Simulation summary

Q: What does GGA-PBEsol give for Ti2TaMoCu2 (space group P4mm, no. 99)?
A: The average DOS within approximately ±0.2 eV of the Fermi level is 0.759 states/eV per atom.

Q: What does r2SCAN+D3(BJ)-ATM give for AlB2 (aluminum diboride) (space group P6/mmm, no. 191)?
A: The average DOS within approximately ±0.2 eV of the Fermi level is 0.115 states/eV per atom.

Q: What does r²SCAN give for Ti7FeN2 (space group Fm-3m, no. 225) (remark: not the ground state)?
A: The average DOS within approximately ±0.2 eV of the Fermi level is 0.740 states/eV per atom, the near-E_F spin polarization is 15.50 %, the shear modulus (VRH average) is 100.2 GPa, the modulus of elasticity (Hill average) is 251.1 GPa, the elastic tensor component C11 is 295.9 GPa and the elastic tensor component C12 is 106.7 GPa.

Task: estimate the r2SCAN+D3(BJ) result for the Y2InN(001) surface (space group Cmcm, no. 63) (slab thickness = 7.2 Å).
Answer: average DOS within approximately ±0.2 eV of the Fermi level 0.601 states/eV per atom

Q: What does HSE give for Co3Cd2B2 (space group Cmmm, no. 65)?
A: The average DOS within approximately ±0.2 eV of the Fermi level is 0.227 states/eV per atom, the near-E_F spin polarization is -17.53 % and the highest spin moment of any atom is 1.969 μB.

Q: What does r2SCAN+SOC give for Zr2Ag2Tl3Sn (space group Fmmm)?
A: The average DOS within approximately ±0.2 eV of the Fermi level is 0.402 states/eV per atom.

Q: What does r²SCAN give for TaRuCo (space group P6_3/mmc, no. 194) (+3% [0001] uniaxial strain)?
A: The average DOS within approximately ±0.2 eV of the Fermi level is 0.595 states/eV per atom, the total energy per atom referenced to zero strain is 14.06 meV atom⁻¹ and the σ_uniaxial (tensile > 0) is 10.78 GPa.

Task: estimate the r²SCAN result for TaMo5 (space group Cmmm, no. 65) (-1% (001) biaxial strain).
Answer: average DOS within approximately ±0.2 eV of the Fermi level 0.466 states/eV per atom, total energy per atom referenced to zero strain 4.455 meV atom⁻¹ and mean in-plane normal stress in the tension-positive convention -4.664 GPa

Q: What does GGA-PBEsol give for TiCu2Al (space group P4/mmm, no. 123)?
A: The average DOS within approximately ±0.2 eV of the Fermi level is 0.834 states/eV per atom and the average Fermi velocity is 3.227 10⁵ m/s.

Task: estimate the SCAN result for TiGa3 (space group Pm-3m, no. 221) (cell parameters taken from TiAl3).
Answer: average DOS within approximately ±0.2 eV of the Fermi level 0.532 states/eV per atom and average Fermi velocity 5.859 10⁵ m/s

Task: estimate the GGA-PBEsol result for NiCo2 (space group Fd-3m) (on the lattice of RhCo2).
Answer: average DOS within approximately ±0.2 eV of the Fermi level 1.528 states/eV per atom, near-E_F spin polarization -79.63 %, shear modulus (VRH average) 66.06 GPa, modulus of elasticity (Hill average) 173.4 GPa, elastic tensor component C11 224.7 GPa and elastic tensor component C12 119.2 GPa

Task: estimate the GGA-PBEsol result for Mg2Zr2Cd (space group I4/mmm, no. 139).
Answer: average DOS within approximately ±0.2 eV of the Fermi level 0.912 states/eV per atom, elastic tensor component C11 73.44 GPa, elastic tensor component C12 74.16 GPa, elastic tensor component C13 58.28 GPa, elastic tensor component C33 86.14 GPa and elastic tensor component C44 65.50 GPa

Task: estimate the r²SCAN result for CuZnO2 (space group P3m1, no. 156) (uniaxial [1-100] strain of +2%, laterally clamped).
Answer: average DOS within approximately ±0.2 eV of the Fermi level 0.704 states/eV per atom, average Fermi velocity 2.111 10⁵ m/s, total energy per atom referenced to zero strain 2.717 meV atom⁻¹ and σ_uniaxial (tensile > 0) 3.877 GPa

Task: estimate the GGA-PBEsol result for Co2Zn2CdSn (space group Amm2, no. 38) (cell parameters taken from Co2Zn2SnGe).
Answer: average DOS within approximately ±0.2 eV of the Fermi level 0.519 states/eV per atom

Q: What does r²SCAN give for Heusler ZrRu2Sn?
A: The average DOS within approximately ±0.2 eV of the Fermi level is 0.086 states/eV per atom, the shear modulus (VRH average) is 114.5 GPa, the modulus of elasticity (Hill average) is 290.6 GPa, the elastic tensor component C11 is 364.6 GPa, the elastic tensor component C12 is 131.8 GPa and the elastic tensor component C44 is 113.3 GPa.

Task: estimate the PBEsol+SOC result for Sn2Si2Ge (space group R3m, no. 160) (-0.8% [0001] uniaxial strain).
Answer: average DOS within approximately ±0.2 eV of the Fermi level 0.048 states/eV per atom

Task: estimate the HSE12 result for VWRhPd (space group Pmmm).
Answer: average DOS within approximately ±0.2 eV of the Fermi level 0.413 states/eV per atom, average Fermi velocity 6.891 10⁵ m/s, shear modulus (VRH average) 143.6 GPa, modulus of elasticity (Hill average) 368.4 GPa, Poisson's ratio from the Hill-averaged bulk and shear moduli 0.283 and longitudinal sound velocity v_l (polycrystalline) 5.995 km/s

Task: estimate the optPBE-vdW result for Mo3MnIr4 (space group Cmmm) (on the lattice of V3MnIr4).
Answer: average DOS within approximately ±0.2 eV of the Fermi level 0.734 states/eV per atom, near-E_F spin polarization -4.83 % and highest spin moment of any atom 2.398 μB

Q: What does r2SCAN+rVV10 give for 3R-TaSe2 (space group R3m) (at 2 GPa)?
A: The average DOS within approximately ±0.2 eV of the Fermi level is 0.754 states/eV per atom and the average Fermi velocity is 2.818 10⁵ m/s.

Q: What does v2-sregTM give for a (100)-oriented slab of Ta2WMn (roughly 9 Å in thickness, a {110} face of the cubic parent, outermost manganese substituted with rhenium)?
A: The average DOS within approximately ±0.2 eV of the Fermi level is 0.741 states/eV per atom.

Task: estimate the GGA-PBEsol result for VTaCN (space group P-6m2, no. 187).
Answer: average DOS within approximately ±0.2 eV of the Fermi level 0.521 states/eV per atom, average Fermi velocity 4.606 10⁵ m/s, shear modulus (VRH average) 104.4 GPa, modulus of elasticity (Hill average) 278.0 GPa, elastic tensor component C11 395.8 GPa and elastic tensor component C12 294.1 GPa

Task: estimate the r²SCAN result for Nb5Fe (space group Cmmm) (on the lattice of V5Fe).
Answer: average DOS within approximately ±0.2 eV of the Fermi level 0.553 states/eV per atom

Task: estimate the HISS result for IrPd (space group P4/mmm, no. 123).
Answer: average DOS within approximately ±0.2 eV of the Fermi level 0.704 states/eV per atom and average Fermi velocity 5.681 10⁵ m/s

Task: estimate the r²SCAN result for Ca2Pt3Si (space group R-3m, no. 166).
Answer: average DOS within approximately ±0.2 eV of the Fermi level 0.438 states/eV per atom, direction-averaged ω_p 4.935 eV, intraband plasma energy for polarisation parallel to the basal plane 3.988 eV, Drude plasma energy ħω_p along the c axis 6.424 eV, mean ρ_0 × λ over crystal directions 13.39 10⁻¹⁶ Ω m² and in-plane ρ_0 × λ (⊥ c) 19.21 10⁻¹⁶ Ω m²